## Li3TaS4 (lithium tantalum sulfide) (space group Pmn21)
r2SCAN results
density: 3.80 g/cm³
formation energy with respect to competing phases: 83 meV/atom
E_coh: 4.37 eV atom⁻¹

## La8O8Te3Se (space group P4/mmm)
r2SCAN results
density: 6.41 g/cm³
formation energy with respect to competing phases: 4 meV/atom
E_coh: 6.50 eV atom⁻¹

## Cs2AuSn (space group I-42m)
r2SCAN results
density: 4.62 g/cm³
formation energy with respect to competing phases: 53 meV/atom
E_coh: 2.35 eV atom⁻¹

## intermetallic LiPb (space group R-3m)
r2SCAN results
density: 7.56 g/cm³
E_coh: 2.44 eV atom⁻¹
density of states at the Fermi level: 0.40 per eV per atom

## intermetallic LaNi2 (space group P6/mmm)
r2SCAN results
density: 7.41 g/cm³
E_coh: 4.68 eV atom⁻¹
density of states at the Fermi level: 0.439 per eV per atom

## Nd3Zn3Ge4 (space group I-43d)
r2SCAN+rVV10 results
density: 7.23 g/cm³
formation energy with respect to competing phases: 155 meV/atom
density of states at the Fermi level: 0.35 per eV per atom

## alpha-HfNI
r2SCAN+rVV10 results
density: 7.45 g/cm³
formation energy with respect to competing phases: -118 meV/atom
E_coh: 5.99 eV atom⁻¹

## intermetallic K2LiCaAu (space group P21/m)
r2SCAN results
density: 2.56 g/cm³
formation energy with respect to competing phases: 30 meV/atom
E_coh: 2.10 eV atom⁻¹
density of states at the Fermi level: 0.58 per eV per atom

## KOH·4H2O (space group Cmm2)
r2SCAN results
density: 1.77 g/cm³
formation energy with respect to competing phases: 30 meV/atom
E_coh: 3.53 eV atom⁻¹

## alpha-RuP4
PBE results
density: 4.78 g/cm³
formation energy with respect to competing phases: 17 meV/atom
E_coh: 4.59 eV atom⁻¹
expt.: density 4.86 g/cm³ (r (CdP4 type), 298 K, X-ray density)

## AlZrGe2N5 (space group R3m)
r2SCAN results
density: 5.48 g/cm³
E_coh: 5.34 eV atom⁻¹

## YNi3B2 (space group P6/mmm)
r2SCAN results
density: 7.19 g/cm³
formation energy with respect to competing phases: 73 meV/atom
E_coh: 5.53 eV atom⁻¹
density of states at the Fermi level: 0.62 per eV per atom

## intermetallic Sr3Ga5 (space group P-62m)
r2SCAN results
density: 4.82 g/cm³
formation energy with respect to competing phases: 169 meV/atom
E_coh: 2.86 eV atom⁻¹
density of states at the Fermi level: 0.51 per eV per atom

## AgBa2F6 (space group I4/mmm)
r2SCAN results
density: 5.65 g/cm³
formation energy with respect to competing phases: 49 meV/atom
E_coh: 4.55 eV atom⁻¹
density of states at the Fermi level: 0.08 per eV per atom

## LaWN3 (lanthanum tungsten nitride) (space group R3c)
r2SCAN results
density: 9.34 g/cm³
E_coh: 6.47 eV atom⁻¹

## CsMnO2 (cesium manganese oxide) (space group I-42d)
r2SCAN results
density: 4.87 g/cm³
formation energy with respect to competing phases: 101 meV/atom
E_coh: 4.25 eV atom⁻¹
density of states at the Fermi level: 0.27 per eV per atom